1. Ba0.5Pb0.5TiO3/KNbO3, strained to Ba0.5Pb0.5TiO3 (001): a dielectric-dependent hybrid + spin-orbit coupling valence-band edge of Ba0.5Pb0.5TiO3 above that of KNbO3 0.760 eV, calculated band gap of Ba0.5Pb0.5TiO3 2.55 eV, calculated band gap of KNbO3 2.93 eV
2. β-Al0.25In0.25Ga1.5O3/β-Ga2O3, strained to β-Ga2O3 (−201): a dielectric-dependent hybrid + spin-orbit coupling (remark: this method failed a lab check: barrier for holes) valence-band edge of β-Al0.25In0.25Ga1.5O3 above that of β-Ga2O3 0.0981 eV
3. AlAs0.375P0.1875Sb0.4375/AlAsP (P fraction 0.5), strained to AlAs (001): HSE06 + spin-orbit coupling valence-band edge of AlAs0.375P0.1875Sb0.4375 above that of AlAs0.5P0.5 0.878 eV, calculated band gap of AlAs0.375P0.1875Sb0.4375 1.188 eV, calculated band gap of AlAs0.5P0.5 1.898 eV
4. β-(Al0.75Ga0.25)2O3/β-(Al0.625Ga0.375)2O3, strained to β-(Al0.625Ga0.375)2O3 (010): a dielectric-dependent hybrid + spin-orbit coupling (remark: this method failed a lab check: barrier for holes) valence-band edge of β-(Al0.75Ga0.25)2O3 above that of β-(Al0.625Ga0.375)2O3 -0.078 eV
5. Ge0.875Sn0.125/Si0.0625Ge0.84375Sn0.09375 on Ge0.9375Sn0.0625(001): HSE06 + spin-orbit coupling valence-band edge of Ge0.875Sn0.125 above that of Si0.0625Ge0.84375Sn0.09375 0.105 eV, calculated band gap of Si0.0625Ge0.84375Sn0.09375 0.547 eV
6. β-(Al0.125Ga0.875)2O3/β-AlIn0.5Ga0.5O3, strained to β-AlIn0.5Ga0.5O3 (001): a dielectric-dependent hybrid + spin-orbit coupling (remark: this method failed a lab check: barrier for holes) valence-band edge of β-(Al0.125Ga0.875)2O3 above that of β-AlIn0.5Ga0.5O3 0.0447 eV